DFT results

We ran PBE on NiPd (R3̄m, rhombohedral) and found that its total spin moment is 1.06 μB/formula unit.
We ran SCAN on CaCo₂As₂ (I4/mmm, tetragonal) and found that its magnetic moment per formula unit is 1.55 μB.
When layered Li2MnO3 (C2/m) is calculated with r²SCAN, the total spin moment per formula unit is 0.00 μB.
We ran r2SCAN+U on Rb₂Mn₄O₃F₉ (R3, rhombohedral) and found that its net magnetic moment is 15.00 μB/formula unit.
We ran BEEF-vdW on HfTi₂Cr₂N₅ (R3̄m, rhombohedral) (remark: not the ground state) and found that its magnetic moment is 4.28 μB/formula unit.
When CuPS (Pnma, orthorhombic) is calculated with HSE06, the total moment μ_tot is 0.00 μB per formula unit.
We ran WC on PbFe₂O₄ (Cc, monoclinic) and found that its magnetic moment is 0.00 μB/formula unit.
When CdI2-type VCl2 (P-3m1) is calculated with r2SCAN+U+rVV10, the total magnetic moment is 0.00 μB/formula unit.
When CoPt₇Si₂ (I4/mmm, tetragonal) is calculated with LDA (remark: another spin order may be lower), the magnetic moment is 2.78 μB/formula unit.
When TiB₄O₈ (I4̄2m, tetragonal) is calculated with HSE06, the total spin moment is 0.00 μB/formula unit.
When MnFe₂In₃ (Cmmm, orthorhombic) is calculated with HSE06, the net moment per formula unit is 0.00 μB.
We ran r2SCAN+rVV10 on Ga₇Hf₈N₈S₂Cl₄ (P3̄, trigonal) and found that its total spin moment per formula unit is 0.00 μB.
We ran r²SCAN on CoNi₃Fe₂ (P3m1, trigonal) (remark: another spin order may be lower) and found that its total spin moment is 9.32 μB per formula unit.
We ran HSEsol on lead bromoiodide (Pnma, orthorhombic) and found that its net moment is 0.00 μB/formula unit.
We ran r²SCAN on FeNi (R-3m) and found that its magnetic moment is 3.46 μB/formula unit.
We ran r2SCAN+rVV10 on Ac₂O₂Se (Pnma, orthorhombic) and found that its total spin moment is 0.00 μB/formula unit.
When Fe₂Pt₃Ni₃ (Cmmm, orthorhombic) is calculated with revPBE (remark: another spin order may be lower), the magnetic moment is 9.73 μB/formula unit.
We ran r2SCAN+D3 on ZrOTe (P4/nmm, tetragonal) and found that its magnetic moment is 0.00 μB/formula unit.
We ran HSE06 on FePdNi (I4mm, tetragonal) and found that its total magnetic moment is 4.28 μB/formula unit.
When CaZnFe₄O₈ (R3m, rhombohedral) is calculated with r²SCAN, the total magnetic moment per formula unit is 10.00 μB.
We ran r2SCAN+rVV10 on Sr₂RuO₃Cl (P4/nmm, tetragonal) (remark: the magnetic order is undecided) and found that its total magnetic moment is 1.00 μB per formula unit.
When CaHSeI (P3m1) is calculated with r2SCAN+rVV10, the magnetic moment per formula unit is 0.00 μB.
We ran r²SCAN on ReTcB₄ (Pmmn, orthorhombic) and found that its net moment is 0.00 μB/formula unit.
When Fe2Pd2NiPt5 (P1) is calculated with PBEsol (remark: another spin order may be lower), the magnetic moment is 9.01 μB per formula unit.